Calculated properties

La4Pt4SbAs3 in Imm2 by MACE-MPA-0 (machine-learned potential) => cell volume 569.5 Å³, number of atoms in the cell 24
Pd5GaI2 in I4/mmm by r2SCAN => unit-cell volume (Z = 2) 341.9 Å³
Zn2SeTe in P3m1 by PBE => cell volume 106.0 Å³, number of formula units Z 1
cubic perovskite cesium lead iodide by r2SCAN+rVV10 => volume of the conventional unit cell (5 atoms) 246.4 Å³, volume per atom 49.27 Å³
CdHg3Te4 in Amm2 by PBEsol => cell volume V 584.2 Å³, number of formula units Z 2, volume per atom 36.51 Å³
Sc2NbSiO7 in Cm by PBEsol => cell volume V 278.3 Å³, number of formula units Z 2, volume per atom 12.65 Å³
Nb3TaMo4 in P4/mmm by PET-MAD-S 1.6 (machine-learned potential) => unit cell volume 134.6 Å³, number of formula units Z 1, volume per atom 16.83 Å³
AgAlSeS in I2_12_12_1 by r2SCAN+rVV10 => unit cell volume (Z = 4) 360.0 Å³, volume per atom 22.50 Å³